DFT results

Formula	Symmetry	Theory	Result
Mn2F7	P-1	HSE06	largest absolute integrated magnetization in any Mn atomic sphere 3.12 μB
Pb2V5O12	#13	HSE06	largest absolute integrated magnetization in any V atomic sphere 0.71 μB
Na2CuMnCl6	#1	HSE06	largest absolute integrated magnetization in any Mn atomic sphere 4.43 μB; largest absolute integrated magnetization in any Cu atomic sphere 0.68 μB
Na3V3O8	#12	HSE06	largest absolute integrated magnetization in any V atomic sphere 1.52 μB
MgFeF4	#2	HSE06	largest absolute integrated magnetization in any Fe atomic sphere 3.42 μB
Rb2NbBr2Cl4	#139	HSE06	largest absolute integrated magnetization in any Nb atomic sphere 0.64 μB
MgVO2	#166	HSE06	largest absolute integrated magnetization in any V atomic sphere 2.18 μB
CsRbRu2O8	#12	HSE06	largest absolute integrated magnetization in any Ru atomic sphere 0.38 μB; largest absolute integrated magnetization in any O atomic sphere 0.10 μB
SrMnCl4	#141	HSE06	largest absolute integrated magnetization in any Mn atomic sphere 4.34 μB